First-principles data

GaAl2PAs2 in I-4m2 (-2% uniaxial strain along [001]) was studied in r2SCAN meta-GGA, where its frequency of the lowest Γ-point optical mode (negative values denote imaginary frequencies) equals 96.50 cm⁻¹, its average lattice thermal conductivity at 300 K equals 36.65 W m-1 K-1, its lattice thermal conductivity perpendicular to the c axis at 300 K equals 41.47 W m-1 K-1 and its directionally averaged lattice thermal conductivity at 300 K without isotope scattering equals 37.24 W m-1 K-1. Within DFT (PBEsol), FeAu3 in I4/mmm is found to have a frequency of the lowest Γ-point optical mode (negative values denote imaginary frequencies) of 94.82 cm⁻¹. Within DFT (PBEsol), MgCN2 in R-3m (-2% biaxial strain in the (0001) plane) is found to have a frequency of the lowest Γ-point optical mode (negative values denote imaginary frequencies) of 266.5 cm⁻¹, a direction-averaged optical dielectric constant of 3.401, a long-wavelength refractive index n_∞ averaged over polarisation directions of 1.844 and a birefringence Δn (n_e − n_o) of 0.550. ZnAlNO in Pca21 was studied in DFT (PBEsol), where its frequency of the lowest Γ-point optical mode (negative values denote imaginary frequencies) equals 120.9 cm⁻¹, its direction-averaged optical dielectric constant equals 4.513 and its long-wavelength refractive index n_∞ averaged over polarisation directions equals 2.124. Within rVV10, ZrTaSe3Te in P3m1 (at 4 GPa) is found to have a frequency of the lowest Γ-point optical mode (negative values denote imaginary frequencies) of 22.43 cm⁻¹. Within SOGGA, Ni6In2N in Fm-3m is found to have a frequency of the lowest Γ-point optical mode (negative values denote imaginary frequencies) of 97.67 cm⁻¹. Ti4C5 in I4/m was studied in PET-OMat-S (machine-learned potential), where its frequency of the lowest Γ-point optical mode (negative values denote imaginary frequencies) equals 71.53 cm⁻¹. Within EAM (force field), MgZrCo in Cmcm (at 6 GPa) (remark: doubtful: it relaxed to a cell whose proportions differ from the given one's by over 8%) is found to have a frequency of the lowest Γ-point optical mode (negative values denote imaginary frequencies) of 103.9 cm⁻¹. YZrZn4 in F-43m (on the lattice of YZrAl4) was studied in HSE06 hybrid DFT, where its frequency of the lowest Γ-point optical mode (negative values denote imaginary frequencies) equals 70.04 cm⁻¹. H5AsCl2 in Imm2 was studied in vdW-DF2, where its frequency of the lowest Γ-point optical mode (negative values denote imaginary frequencies) equals 39.93 cm⁻¹. Within r2SCAN meta-GGA, Ta3NbAs4 in C2 is found to have a frequency of the lowest Γ-point optical mode (negative values denote imaginary frequencies) of 104.5 cm⁻¹. Rb3SO4F in P-43m was studied in DFT (PBEsol), where its frequency of the lowest Γ-point optical mode (negative values denote imaginary frequencies) equals 22.25 cm⁻¹, its direction-averaged optical dielectric constant equals 2.266, its long-wavelength refractive index n_∞ averaged over polarisation directions equals 1.506 and its birefringence Δn (n_e − n_o) equals 0.000. Zr3AgAu5Al3 in Imm2 was studied in EAM (force field), where its frequency of the lowest Γ-point optical mode (negative values denote imaginary frequencies) equals 10.02 cm⁻¹. rocksalt cadmium sulfide (+0.5% biaxial strain in the (110) plane) was studied in r2SCAN meta-GGA, where its frequency of the lowest Γ-point optical mode (negative values denote imaginary frequencies) equals 128.1 cm⁻¹. La2InCu in Fm-3m was studied in MACE-MPA-0 (machine-learned potential), where its frequency of the lowest Γ-point optical mode (negative values denote imaginary frequencies) equals 20.58 cm⁻¹. Within r2SCAN meta-GGA, K2YBiS4 in P2/m (+2.25% uniaxial strain along [100]) is found to have a frequency of the lowest Γ-point optical mode (negative values denote imaginary frequencies) of 52.97 cm⁻¹.